First-principles data

[MACE-MPA-0 (machine-learned potential)] ScAlO3 [R3c]: cell volume V (hexagonal axes) = 300.6 Å³, number of formula units Z = 6
[DFT-PBE] LaFe8Si5 [I4/mcm]: cell volume V = 719.0 Å³, number of atoms in the cell = 56, volume per atom = 12.84 Å³